Calculations on Be2MnO3 (space group Cc) with r2SCAN yield a maximum local moment m_max of 3.79 μB, a magnetisation μ0M of 0.00 T and an E(lowest non-FM order) − E(FM) of -223 meV per magnetic atom.
Calculations on Li2CoTcO4 (space group Cm) with r2SCAN+U yield a maximum local moment m_max of 2.55 μB and a magnetisation μ0M of 0.00 T.
With r2SCAN+U, we obtain for monoclinic CoMnF4 (space group Cm) a mass per unit volume of 4.55 g/cm³ and an energy above the convex hull of competing phases of 30 meV atom⁻¹.
Calculations on cubic BeAlB (space group F-43m) with the RPA on formation and cohesion (on PBEsol's orbitals) yield a cohesive energy E_coh from ACFDT-RPA of 4.07 eV per atom and a RPA formation energy of -0.10 eV per atom.
With r2SCAN, we obtain for BeTiN2 (space group P-3m1) a mass per unit volume of 3.98 g/cm³ and a cohesive energy (E_coh) of 5.94 eV per atom.
With WC, we obtain for trigonal Al3PAs2 (space group P3m1) ((10-10) biaxial strain, ε∥ = +2%, ε⊥ = 0) (remark: doubtful) a me* of 0.32 m₀.
Calculations on cubic Lu2CdTe4 (space group Fd-3m) with r2SCAN+rVV10 yield a mass per unit volume of 6.85 g/cm³, an energy above the convex hull of competing phases of 10 meV atom⁻¹ and a cohesive energy (E_coh) of 4.18 eV per atom.
With r2SCAN, we obtain for orthorhombic FeCrS3 (space group Pnma) a maximum local moment m_max of 3.35 μB, a magnetisation μ0M of 0.00 T and an E(lowest non-FM order) − E(FM) of -235 meV per magnetic atom.
Calculations on tetragonal lithium trifluoroberyllate (space group P-421c) with r2SCAN, of the electrons alone, at long wavelengths yield a birefringence δ of 0.015 and a refractive index of 1.265. When LiBeF3 (phase not stated) is measured, the refractive index is 1.35.
Calculations on tetragonal LuZrO3Cl (space group P4/nmm) with optB86b-vdW yield a calculated band gap Eg of 3.63 eV.
Calculations on TiNbCAs (space group P4/mmm) with MACE-MPA-0 (machine-learned potential) yield a lowest optical phonon frequency at Γ (imaginary shown as negative) of -221.5 1/cm.
With r2SCAN, we obtain for tetragonal SrCaPb2S4 (space group P4mm) a mass per unit volume of 5.32 g/cm³, an energy above the convex hull of competing phases of 22 meV atom⁻¹ and a cohesive energy (E_coh) of 4.21 eV per atom.
With PBEsol, we obtain for rhombohedral RuMo (space group R-3m) a lowest optical phonon frequency at Γ (imaginary shown as negative) of 113.8 1/cm, a basal-plane resistivity due to electron-phonon scattering at room temperature of 13.56 μΩ cm, a phonon resistivity ρph parallel to c at room temperature of 19.59 μΩ cm, an electron-phonon interaction constant lambda of 1.075 and an electronic MFP λe (T = 300 K) of 4.145 nm.
Calculations on a sheet of WS2 (two layers, turned 180°, S over W) with r2SCAN+rVV10 yield an electron affinity (EA) of 3.98 eV.
With PBEsol, quasi-harmonic to first order, we obtain for rhombohedral AgHf4N3 (space group R-3m) a linear thermal expansivity α averaged from 300 K to 1000 K using the PBEsol functional of 8.0 ppm/°C, a direction-averaged linear CTE at room temperature from PBEsol of 7.2 ppm/°C and an average Grüneisen parameter at room temperature (PBEsol) of 1.67.
Calculations on a 4H-SiC crystal grown in hydrogen (10^−1 bar, 2200 °C, anion share 1) with Al incorporated at 10^20.2 cm⁻³ and then heat-treated at 1200 °C with HSE06 with charged-cell correction (remark: hydrogen from H2 or its compound with the anion, whichever gives it the lower chemical potential) yield an acceptor depth of 0.213 eV.
Calculations on cubic Mg8Pb3Si (space group Pm-3m) with PBEsol yield a Voigt–Reuss–Hill shear modulus of 26.06 GPa, a Young's modulus E in the Hill approximation of 65.07 GPa, a maximum zone-centre vibrational frequency of the computational cell of 287.5 1/cm, a mixing energy relative to Mg2Pb and Mg2Si in the Fm-3m structure of 16.32 meV atom⁻¹, a Poisson's ratio (Voigt–Reuss–Hill average) of 0.248 and a longitudinal wave speed cL in a polycrystal of 4.084 km s⁻¹.
Calculations on hexagonal PrRh3B2 (space group P6/mmm) with PBEsol (remark: 4f levels left out) yield a calculated band gap Eg of 0.00 eV.
With GW (G0W0 from PBE), we obtain for layered lithium niobite (biaxially strained by +1.5% in the (0001) plane) a calculated smallest direct gap of 2.326 eV.
Calculations on rhombohedral TaNbMoC2 (space group R3m) with r2SCAN yield a ρλ perpendicular to the c-axis of 9.942 10⁻¹⁶ Ω m², a ρ0λ along c of 7.463 10⁻¹⁶ Ω m², a Poisson's ratio (Voigt–Reuss–Hill average) of 0.278, a longitudinal wave speed cL in a polycrystal of 6.761 km s⁻¹, a transverse sound velocity vt of the polycrystalline aggregate of 3.750 km s⁻¹ and an elastic-constant Debye temperature TD of 537.5 K.
With r2SCAN, we obtain for cubic iron orthogermanate (space group Fd-3m) (remark: doubtful: it includes the strain energy of another functional's geometry) a formation enthalpy of -1.58 eV per atom.
With isotropic Eliashberg theory in r2SCAN, we obtain for cubic MgTiRhIr (space group F-43m) an isotropic Eliashberg Tc (r2SCAN) of 0.0 K.
With PET-OMAD-S (machine-learned potential), we obtain for trigonal BaMg2P2 (space group P-3m1) a formation enthalpy of -0.94 eV per atom.
With PBEsol, we obtain for trigonal ZrWSi (space group P3m1) a lowest optical phonon frequency at Γ (imaginary shown as negative) of 132.1 1/cm.
With HSE06, we obtain for cubic Li4Mg3CdAs4 (space group P-43m) a calculated minimum direct energy gap of 1.97 eV.
With PBEsol, we obtain for GaInSb2 (space group C222) a calculated band gap Eg of 0.00 eV. When Ga0.5In0.5Sb (alloy, F-43m) is measured, the band gap is 0.43 eV.
Calculations on cubic GdNiOsH6 (space group F-43m) (element: H) with a learned potential, harmonic, on a structure that the potential relaxed and DFT didn't yield a minimum optical mode frequency at Γ from a machine-learning force field (MLFF, imaginary modes negative) of -218 1/cm, a ML-potential frequency of the top Gamma-point phonon excluding the LO shift of 2013 1/cm, a minimum phonon frequency over cell-doubling q-points with a machine-learned interatomic potential (negative values denote imaginary frequencies) of -203 1/cm, a wavenumber of the largest imaginary mode from a machine-learned force field (written as negative, 0 if absent) of -218 1/cm and a highest phonon wavenumber calculated with a machine-learning force field of 2013 1/cm.
With r2SCAN, we obtain for tetragonal BaPt2Sb2 (space group P4/nmm) a formation enthalpy of -0.89 eV per atom.
Calculations on LiPdH (space group P4/mmm) with anisotropic Eliashberg theory in PBEsol yield a critical temperature within the anisotropic Migdal–Eliashberg formalism of 1.4 K.
With r2SCAN+rVV10, we obtain for CsPaO3 (space group R-3) a magnetic moment of 0.00 μB/atom.
Calculations on AuCu3-type YIn3 (space group Pm-3m) (biaxially strained by -0.5% in the (001) plane) with PET-OMat-S (machine-learned potential) yield a lowest optical phonon frequency at Γ (imaginary shown as negative) of 86.10 1/cm.
With r2SCAN, we obtain for TiVMoC2 (space group R3m) a lowest optical phonon frequency at Γ (imaginary shown as negative) of 151.9 1/cm.